Simulation summary

orthorhombic VNi3Se2S2 in Cmm2
functional: r2SCAN
Drude plasma frequency: 1.36 eV
RMS Fermi velocity: 2.09 ×10⁵ m/s
bulk resistivity × electron mean free path: 61.2 ×10⁻¹⁶ Ω m²
smallest principal plasma frequency: 1.29 eV
ħω_p (max): 1.43 eV
best-axis ρλ: 57.0 ×10⁻¹⁶ Ω m²